Formula & Symmetry & Functional & Result \\
\hline
Hf3Co2Ir2Si5 & Pmm2 & r²SCAN & volume of the conventional unit cell 193.7 Å³; number of formula units Z 1 \\
GePbC & P-3m1 & PET-MAD-S 1.6 (machine-learned potential) & volume of the unit cell 121.6 Å³; number of formula units Z 2 \\